First-principles data

Within r2SCAN+rVV10 shifted to the HSE06 gap, AcIClF [R3m, #160] is found to have a lowest photon energy with direct absorption coefficient α$_{dir}$ ≥ 1 μm⁻¹ of 4.71 eV, a theoretical absorption edge offset above E$_{g}$ of 0.04 eV, a lowest photon energy with direct absorption coefficient α$_{dir}$ ≥ 10 μm⁻¹ of 5.67 eV, an α$_{dir}$(589 nm) of 0.00 per μm and an ideal PCE at 0.5 μm absorber thickness (direct transitions only) of 0.0 %.

BrF [P2$_{1}$2$_{1}$2$_{1}$, #19] was studied in r2SCAN+rVV10 shifted to the HSE06 gap, where its lowest photon energy with direct absorption coefficient α$_{dir}$ ≥ 1 μm⁻¹ equals 3.52 eV, its theoretical absorption edge offset above E$_{g}$ equals 0.11 eV, its lowest photon energy with direct absorption coefficient α$_{dir}$ ≥ 10 μm⁻¹ equals 3.68 eV, its α$_{dir}$(589 nm) equals 0.00 per μm and its ideal PCE at 0.5 μm absorber thickness (direct transitions only) equals 1.2 %.

Within r2SCAN+U shifted to the HSE06 gap, NiK$_{6}$Si$_{2}$O$_{8}$ [P$\bar{1}$, #2] is found to have a lowest photon energy with direct absorption coefficient α$_{dir}$ ≥ 1 μm⁻¹ of 5.44 eV, a theoretical absorption edge offset above E$_{g}$ of 1.00 eV, a lowest photon energy with direct absorption coefficient α$_{dir}$ ≥ 10 μm⁻¹ of 5.95 eV, an α$_{dir}$(589 nm) of 0.00 per μm and an ideal PCE at 0.5 μm absorber thickness (direct transitions only) of 0.0 %.

Within r2SCAN+rVV10 shifted to the HSE06 gap, C$_{6}$H$_{10}$O$_{3}$ [P$\bar{1}$, #2] is found to have a lowest photon energy with direct absorption coefficient α$_{dir}$ ≥ 1 μm⁻¹ of 3.90 eV, a theoretical absorption edge offset above E$_{g}$ of 0.16 eV, a lowest photon energy with direct absorption coefficient α$_{dir}$ ≥ 10 μm⁻¹ of 4.03 eV, an α$_{dir}$(589 nm) of 0.00 per μm and an ideal PCE at 0.5 μm absorber thickness (direct transitions only) of 0.1 %.

Within r2SCAN shifted to the HSE06 gap, Li2CdSnS4 [Pmn21] is found to have a lowest photon energy with direct absorption coefficient α$_{dir}$ ≥ 1 μm⁻¹ of 3.11 eV, a theoretical absorption edge offset above E$_{g}$ of 0.04 eV, a lowest photon energy with direct absorption coefficient α$_{dir}$ ≥ 10 μm⁻¹ of 3.84 eV, an α$_{dir}$(589 nm) of 0.00 per μm and an ideal PCE at 0.5 μm absorber thickness (direct transitions only) of 3.4 %.

InBO$_{3}$ [Pnma, #62] was studied in r2SCAN shifted to the HSE06 gap, where its lowest photon energy with direct absorption coefficient α$_{dir}$ ≥ 1 μm⁻¹ equals 5.27 eV, its theoretical absorption edge offset above E$_{g}$ equals 0.72 eV, its lowest photon energy with direct absorption coefficient α$_{dir}$ ≥ 10 μm⁻¹ equals 6.42 eV, its α$_{dir}$(589 nm) equals 0.00 per μm and its ideal PCE at 0.5 μm absorber thickness (direct transitions only) equals 0.0 %.

Within r2SCAN shifted to the HSE06 gap, BaCuF5 [Imma] is found to have a lowest photon energy with direct absorption coefficient α$_{dir}$ ≥ 1 μm⁻¹ of 4.03 eV, a theoretical absorption edge offset above E$_{g}$ of 0.55 eV, a lowest photon energy with direct absorption coefficient α$_{dir}$ ≥ 10 μm⁻¹ of 4.09 eV, an α$_{dir}$(589 nm) of 0.00 per μm and an ideal PCE at 0.5 μm absorber thickness (direct transitions only) of 0.4 %.

Within r2SCAN shifted to the HSE06 gap, Cs2C2 [P-62m] is found to have a lowest photon energy with direct absorption coefficient α$_{dir}$ ≥ 1 μm⁻¹ of 4.52 eV, a theoretical absorption edge offset above E$_{g}$ of 0.41 eV, a lowest photon energy with direct absorption coefficient α$_{dir}$ ≥ 10 μm⁻¹ of 5.02 eV, an α$_{dir}$(589 nm) of 0.00 per μm and an ideal PCE at 0.5 μm absorber thickness (direct transitions only) of 0.0 %.